Simulation summary

Ni4S (space group #114); r²SCAN; energy above the convex hull 106 meV per atom; cohesion energy 4.42 eV per atom; D(EF) 0.72 per eV per atom; Sommerfeld parameter γ from the bare DOS at EF 8.50 mJ/(mol K²); mass density 8.14 g/cc